First-principles data

1. monoclinic Cs2Cd2SSe2 (C2/m, no. 12): mBEEF cell volume 490.4 Å³, number of atoms in the cell 14
2. orthorhombic CsLu2F8 (Cmmm, no. 65): r²SCAN cell volume (Z = 2) 334.4 Å³
3. tetragonal CaPd2Au4 (I4/mmm, no. 139): r²SCAN cell volume (Z = 2) 259.4 Å³
4. orthorhombic TiCoPtAl (Pmmm, no. 47): GGA-PBEsol cell volume (Z = 1) 53.87 Å³, volume per atom 13.47 Å³
5. tetragonal MnCoSb (P4/nmm, no. 129): r²SCAN cell volume (Z = 2) 100.5 Å³
6. A-type yttria: PET-OMat-S (machine-learned potential) cell volume (Z = 1) 68.74 Å³
7. monoclinic YCI (C2/m, no. 12): PBE+D3(BJ) cell volume 286.0 Å³, number of formula units Z 4
8. trigonal RbTlS (P3m1, no. 156): GGA-PBEsol cell volume (Z = 1) 99.28 Å³, volume per atom 33.09 Å³
9. rhombohedral InAlSe3 (R-3c, no. 167): MACE-MPA-0 (machine-learned potential) cell volume (hexagonal axes) 704.3 Å³, number of formula units Z 6, volume per atom 23.48 Å³
10. tetragonal Lu5Ru4In (P4/mmm, no. 123): PET-OMat-S (machine-learned potential) cell volume (Z = 1) 198.4 Å³
11. cubic CaZrH6 (Fm-3m, no. 225): GGA-PBEsol cell volume (Z = 4) 565.0 Å³
12. triclinic PbC2N2H7I2Br (P1, no. 1): optB86b-vdW cell volume (15 atoms) 258.6 Å³, volume per atom 17.24 Å³
13. EuAg4Ga (P-6m2): r²SCAN cell volume 125.0 Å³, number of formula units Z 1, volume per atom 20.84 Å³
14. tetragonal Mg3B2N4 (P4_2/nnm, no. 134): HSE06 cell volume 266.6 Å³, number of atoms in the cell 18
15. anatase-type zirconium dioxide: PET-MAD-S 1.6 (machine-learned potential) cell volume 172.5 Å³, number of atoms in the cell 12
16. monoclinic La6Co5TeO18 (P2_1/c, no. 14): r²SCAN+U cell volume 732.0 Å³, number of formula units Z 2